Computed values

PrPt in Pnma
functional: vdW-DF-cx
volume of the unit cell: 191.0 Å³
number of atoms in the cell: 8

Sn₃Si₅ in Pm, No. 6
functional: SevenNet-l3i5 (machine-learned potential)
cell volume V (8 atoms): 206.9 Å³
volume per atom: 25.86 Å³

YAl₃P₂N₂ in Cm, No. 8
functional: vdW-DF-C09
unit cell volume: 263.8 Å³
number of atoms in the cell: 16

Ba2CuGa3Ge4 in P-4m2
functional: r²SCAN
unit cell volume (10 atoms): 220.2 Å³
volume per atom: 22.02 Å³

Sr3CaGe2S8 in C2
functional: r²SCAN
unit-cell volume (28 atoms): 761.5 Å³

NaIrS₂ in P3m1, No. 156
functional: r²SCAN
volume of the unit cell: 77.97 Å³
number of formula units Z: 1

La₄P₃N in Pm3̄m, No. 221
functional: GGA-PBE
unit cell volume: 205.7 Å³
number of formula units Z: 1

yttrium disilicide in P6/mmm, No. 191
functional: SOGGA
volume of the unit cell: 55.10 Å³
number of formula units Z: 1